At the r2SCAN level, Ti2RhIr in P4/mmm, #123 shows a density of 10.97 g/cm³, an energy above competing phases of 11 meV/atom, a cohesive energy of 6.35 eV/atom and a states at Fermi level of 0.97 per eV per atom.
At the r2SCAN level, ThRhGe in Pnma, #62 shows a density of 11.09 g/cm³, a cohesive energy of 6.04 eV/atom and a states at Fermi level of 0.637 per eV per atom.
According to r2SCAN, SrAuAl3 in I4mm, #107 has a density of 5.67 g/cm³, a cohesive energy of 3.74 eV/atom and a states at Fermi level of 0.35 per eV per atom.
At the PBEsol level, TaMo2 in I4/mmm, #139 shows a density of 12.88 g/cm³, a mean distance to the nearest neighbour of 2.730 Å, a lattice constant a of 3.170 Å, a lattice constant c of 9.569 Å and a mean distance from the Ta site to its 8 nearest neighbours of 2.773 Å.
At the r2SCAN level, B2 YZn in Pm-3m, #221 shows a density of 5.65 g/cm³, an energy above competing phases of -25 meV/atom, a cohesive energy of 3.19 eV/atom and a states at Fermi level of 0.92 per eV per atom.
According to PBEsol, RuAl2 in P4/mmm, #123 has a density of 5.190 g/cm³, a mean distance to the nearest neighbour of 2.527 Å, a lattice constant a of 4.181 Å, a lattice constant c of 2.838 Å and a mean distance from the Ru site to its 10 nearest neighbours of 2.589 Å. As measured, RuAl2 (Fddd) has a density of 6.206 g/cm³ (X-ray).
At the r2SCAN level, LiCaAgC4 in C2, #5 shows a density of 2.90 g/cm³, an energy above competing phases of 395 meV/atom and a cohesive energy of 5.04 eV/atom.
At the r2SCAN level, MoO3 in Pm-3m shows a density of 4.39 g/cm³, an energy above competing phases of 116 meV/atom and a cohesive energy of 5.49 eV/atom. Measurements on MoO3 (Pnma) find a density of 4.69 g/cm³ (298 K). Measurements on MoO3 (orthorhombic, Pnma) find a cohesive energy of 2136 kJ/mol (atomization energy at 0 K).
At the r2SCAN level, CdBO2F in Cmc21 shows a density of 4.35 g/cm³, an energy above competing phases of 75 meV/atom and a cohesive energy of 5.02 eV/atom.
At the r²SCAN+U level, GaMoO(AsO4)2 in P4cc, #103 shows a density of 4.21 g/cm³.
According to r2SCAN, Ir2RuSi in I4/mcm, #140 has a density of 15.68 g/cm³, an energy above competing phases of 144 meV/atom, a cohesive energy of 6.61 eV/atom and a states at Fermi level of 0.87 per eV per atom.
According to r²SCAN+rVV10, LaBiOTe2 in R-3m has a density of 7.17 g/cm³, an energy above competing phases of 86 meV/atom and a cohesive energy of 4.64 eV/atom.
At the r2SCAN level, GdOF in R-3m, #166 shows a density of 7.70 g/cm³, an energy above competing phases of -43 meV/atom and a cohesive energy of 6.69 eV/atom. When GdOF (phase not stated) is measured, the density is 7.67 g/cm³.
According to r²SCAN+rVV10, ReF5 in I4/m, #87 has a density of 6.02 g/cm³ and a cohesive energy of 4.37 eV/atom.
According to rev-vdW-DF2, SrSbSe2F in P4/nmm, #129 has a density of 5.30 g/cm³, an energy above competing phases of 2 meV/atom and a states at Fermi level of 0.01 per eV per atom.
At the r2SCAN level, B19 VPt in Pmma shows a density of 14.25 g/cm³, an energy above competing phases of -113 meV/atom, a cohesive energy of 5.85 eV/atom and a states at Fermi level of 0.48 per eV per atom.
According to r2SCAN, Cs2NiP2 in Cmcm has a density of 4.26 g/cm³, an energy above competing phases of -44 meV/atom and a cohesive energy of 3.15 eV/atom.
According to r2SCAN, LaAcO3 in P3m1, #156 has a density of 7.90 g/cm³, an energy above competing phases of 8 meV/atom and a cohesive energy of 6.83 eV/atom.
At the r2SCAN level, CaZnAl in Pnma, #62 shows a density of 3.42 g/cm³, an energy above competing phases of 0 meV/atom, a cohesive energy of 2.72 eV/atom and a states at Fermi level of 0.46 per eV per atom.
At the PBEsol level, Ni6Cd2B in Fm-3m, #225 shows a density of 9.32 g/cm³ and a states at Fermi level of 0.76 per eV per atom.
According to r2SCAN, CsAlTe2 in I4/mcm, #140 has a density of 4.54 g/cm³ and a cohesive energy of 3.19 eV/atom.
According to r2SCAN, Cu3TiO4 in P-1, #2 has a density of 5.31 g/cm³, an energy above competing phases of 27 meV/atom and a cohesive energy of 5.07 eV/atom.
At the r²SCAN+rVV10 level, HeLaOBr in P4/nmm shows a density of 4.18 g/cm³, an energy above competing phases of 46 meV/atom and a cohesive energy of 4.59 eV/atom.
At the r2SCAN level, TiInB in R-3m, #166 shows a density of 6.60 g/cm³, an energy above competing phases of 93 meV/atom, a cohesive energy of 5.02 eV/atom and a states at Fermi level of 0.50 per eV per atom.